{"compound": "Li4TaNb3O12", "space_group": "R3, rhombohedral", "method": "DFT-HSE06", "formation energy [eV/atom]": -2.69}
{"compound": "K2Na(CO3)(HCO3)·2H2O", "space_group": "Pnma", "system": "(011) surface, ending in OH over H", "method": "r2SCAN+rVV10", "filled surface states above valence top [eV]": 0.44, "tensile surface stress averaged over directions [N/m]": 0.1}
{"compound": "VNb2Mo4", "space_group": "R3m, rhombohedral", "method": "PET-OMAD-S (machine-learned potential)", "remark": "without LO-TO splitting", "highest zone-center phonon [cm-1]": 257}
{"compound": "3R-molybdenum(IV) selenide", "space_group": "R3m, rhombohedral", "method": "HSE06 + spin-orbit coupling", "undoped conductivity over relaxation time (a, 900 K) [×10¹⁸ per Ω m s]": 0.0024, "undoped conductivity over relaxation time (c, 900 K) [×10¹⁸ per Ω m s]": 0.0019}
{"compound": "TaCo3Ga2", "space_group": "P4/mmm, tetragonal", "method": "DFT-r2SCAN", "states at Fermi level with spin-orbit coupling [per eV per atom]": 0.48}
{"compound": "DyMn2O6", "space_group": "P-31m", "method": "DFT-PBEsol", "remark": "doubtful: the gap is so narrow that the bands may be crossed or inverted", "calculated smallest direct gap [eV]": 0.143}
{"compound": "Ca5Ga6O14", "space_group": "Cmc21, orthorhombic", "method": "DFT-r2SCAN", "highest mode slope [cm-1/GPa]": 7.6, "highest mode Gruneisen parameter": 1.03, "least Gruneisen parameter of modes from 50 cm-1": -1.7, "bulk modulus [GPa]": 106}
{"compound": "CrZr2S4", "space_group": "C2/m, monoclinic", "method": "DFT-r2SCAN", "magnetic moment [μB/atom]": 0.00}
{"compound": "LuAl(BO3)2", "space_group": "R-3", "method": "DFT-r2SCAN", "electron density of states mass [m_e]": 3.0, "effective density of conduction states at 300 K [per cm³]": 1.3e+20, "distance to the next conduction band [eV]": 0.71, "hole mass [m_e]": 3.3, "hole density of states mass [m_e]": 15, "effective density of valence states at 300 K [per cm³]": 1.5e+21}
{"compound": "Cu2ZnSnTe2Se2", "space_group": "C2, monoclinic", "method": "DFT-HSE06", "lattice thermal conductivity in its best direction at 300 K by the Boltzmann equation in HSE06 [W/(m K)]": 5.62}
{"compound": "LuCdF5", "space_group": "C2/c, monoclinic", "method": "PBE0", "volume [Å³/atom]": 16.4}
{"compound": "SnGeC3Si", "space_group": "Cm, monoclinic", "method": "DFT-r2SCAN", "volume [Å³/atom]": 13.0}
{"compound": "a-InGaZnO4", "system": "iron substituting for indium (Fe(In)), mean over sites, Fermi level at the valence band's top, against bcc Fe and tetragonal In", "method": "DFT-r2SCAN", "remark": "the same calculation in HSE06 failed its lab check; a learned potential made the glass", "formation energy (charge +1) [eV]": 0.09, "formation energy (charge 0) [eV]": 0.60, "formation energy (charge -1) [eV]": 2.84}
{"compound": "C13H10N4O", "space_group": "P-1", "method": "r2SCAN+rVV10", "volume [Å³/atom]": 9.2}
{"compound": "C12H36AgBiI12N4", "space_group": "P-1", "method": "r2SCAN+rVV10", "energy above hull [meV/atom]": 63, "cohesive energy [eV/atom]": 3.58, "density [g/cm³]": 3.54, "formation energy with spin-orbit coupling [eV/atom]": -0.250}
{"compound": "CdHg3Zn4Se8", "space_group": "P3m1, trigonal", "system": "(10-10)-plane biaxial strain: -0.8%", "method": "DFT-r2SCAN", "volume [Å³/atom]": 25.7}
{"compound": "Al0.0625Ga0.9375N/AlN heterojunction on a (0001) GaN substrate", "method": "HSE06 + spin-orbit coupling", "electron barrier from the first layer into the second [eV]": 1.281, "calculated first layer's gap [eV]": 3.346, "calculated second layer's gap [eV]": 5.080}
{"compound": "FeNi5Cu2", "space_group": "I4/mmm", "method": "DFT-r2SCAN", "mean interband ε2 from 800 to 2500 nm": 43}
{"compound": "ZrTaSe3Te", "space_group": "P3m1, trigonal", "system": "under 4 GPa", "method": "r2SCAN+rVV10", "lowest optical phonon at the zone centre (negative if imaginary) [cm⁻¹]": 25.73}
{"compound": "GaAlTe3", "space_group": "Cc, monoclinic", "system": "free carriers (electrons)", "method": "HSE06 + spin-orbit coupling", "Seebeck coefficient at 300 K (doping 1e+18 per cm³) [μV/K]": -384, "Seebeck coefficient at 300 K (doping 1e+19 per cm³) [μV/K]": -195, "Seebeck coefficient at 300 K (doping 1e+20 per cm³) [μV/K]": -66, "Seebeck coefficient at 300 K (doping 1e+21 per cm³) [μV/K]": -30}
{"compound": "BaLaFeO4", "space_group": "Pnma", "method": "r2SCAN+U", "nearest neighbours (Fe–O) [Å]": 1.88, "nearest neighbours (La–O) [Å]": 2.42, "nearest neighbours (Ba–O) [Å]": 2.72}
{"compound": "La3Au3SbP2H3", "space_group": "R3", "method": "DFT-PBEsol", "remark": "without LO-TO splitting", "highest zone-center phonon [cm-1]": 1192}
{"compound": "SrRuO4F", "space_group": "C2/m, monoclinic", "method": "DFT-HSE06", "calculated band gap [eV]": 1.69}
{"compound": "AgCd2InS4", "space_group": "I-42m, tetragonal", "method": "r2SCAN+rVV10 and r2SCAN", "remark": "signs depend on the cell's orientation", "piezoelectric strain coefficient (d14) [pC/N]": -16.1, "piezoelectric strain coefficient (d36) [pC/N]": -14.1}
{"compound": "CaYbPBr", "space_group": "R3m, rhombohedral", "method": "DFT-HSE06", "calculated least direct gap [eV]": 1.43, "calculated band gap with spin-orbit coupling [eV]": 0.80, "calculated least direct gap with spin-orbit coupling [eV]": 0.88}
{"compound": "cubic argentous oxide", "system": "Li_i, equilibrated with the crystal's decomposition phases", "method": "r2SCAN with HSE06 band edges", "formation energy with Fermi level at valence band top (charge +1) [eV]": 0.89, "formation energy with Fermi level at valence band top (charge 0) [eV]": 1.89}
{"compound": "CaNiZnSi2", "space_group": "I-4m2", "method": "DFT-r2SCAN", "nearest neighbours (Si–Si) [Å]": 2.38, "nearest neighbours (Ni–Si) [Å]": 2.40, "nearest neighbours (Zn–Si) [Å]": 2.40, "nearest neighbours (Ca–Si) [Å]": 3.07}
{"compound": "In2SeS", "space_group": "Pmn21, orthorhombic", "system": "two-dimensional (2D) nanosheet, 2 monolayers", "method": "rVV10", "cleavage energy [J/m2]": 0.32}
{"compound": "HgBi2", "space_group": "P-3m1", "system": "(10-10) surface, 15.6 Å film", "method": "r2SCAN+D3(BJ)+SOC", "work function [eV]": 4.06}
{"compound": "Mg3GaN", "space_group": "Pm-3m, cubic", "method": "SevenNet-l3i5 (machine-learned potential)", "bulk modulus [GPa]": 89}
{"compound": "C10H15N9Zn", "space_group": "P-1, triclinic", "method": "r2SCAN+rVV10", "mean Bader charge (Zn) [e]": 1.27, "mean Bader charge (C) [e]": 0.30, "mean Bader charge (N) [e]": -0.59, "mean Bader charge (H) [e]": 0.07}
{"compound": "BiSc2NbO8", "space_group": "Cmmm, orthorhombic", "method": "r2SCAN shifted to the HSE06 gap", "refractive index at long wavelengths": 2.24, "electronic permittivity": 5.02, "refractive index at 589 nm": 2.37, "birefringence at long wavelengths": 0.268, "birefringence at 589 nm": 0.358, "onset of direct absorption at 1 per μm [eV]": 2.51}